Computed values

crystal; symmetry; system; functional; remark; result
low-temperature monoclinic BaBiO₃; P2₁/c, No. 14; -; rSCAN; doubtful: it includes the strain energy of another functional's geometry; total-energy difference E − E_C2/m 0.10 meV atom⁻¹
Pnna SnWO4(010) on P63mc GaN(11-20); -; -; r²SCAN+rVV10; -; "work of interfacial separation 0.839 J/m2; minimum atom–atom distance between film and substrate 2.26 angstrom; potential step due to the interface dipole -0.212 eV"
InV₆Se₈; P-1, No. 2; -; r²SCAN; -; magnetic moment 0.00 μ_B/atom
film of Mo(110) on Ta₂O₅(111) (B-type pentoxide structure); -; -; r²SCAN+rVV10 with HSE06 band edges; -; Ec − EF at the interface 0.891 eV
WPt₆Ag; P4/mmm, No. 123; -; r²SCAN; -; "lightness in the CIE L*a*b* color space 87; CIELAB a* 0.00; b* (CIELAB color) 0.00; colour coordinate C* (CIELAB) 0.00"
Y₅GeSe₅; C2/m, No. 12; -; r²SCAN+rVV10; -; atomic volume 26.0 Å³/atom
a-Se₀.₇₇In₀.₁₅Te₀.₀₈; -; -; r²SCAN+rVV10; a learned potential made the glass; "mass density (ρ) 4.872 g cm⁻³; Young's modulus E 18.667 GPa; average atomic coordination 2.640; average bond length d_avg 2.566 angstrom; formation energy per atom -0.139 eV atom⁻¹"
Ag₂CdSiTe₃S; Cm, No. 8; -; r²SCAN and r²SCAN+rVV10; signs depend on the cell's orientation; "r53 2.51 pm/V; r33 -0.74 pm/V; r62 0.56 pm/V; r21 0.28 pm/V"
Sc2Ta4Zn3C3; C2/c; -; r²SCAN; -; calculated band gap with SOC 0.00 eV
Y₆Ag₂Al; Immm, No. 71; -; r²SCAN; -; "ρλ figure of merit along the worst transport axis 40.5 ×10⁻¹⁶ Ω m²; current spin polarization -5 %"
Sr₂MgBiSb; Cmc2₁, No. 36; at 600 kelvin; r²SCAN+rVV10; -; "size of cubic forces relative to harmonic forces in per cent for classical thermal motion 26; percent of heat-carrying phonon scattering due to four-phonon processes 17; 100 × κC/(κP + κC) 14"
CdAl₂Se₂S₂; C2, No. 5; -; HSE; -; calculated band-gap energy 3.34 eV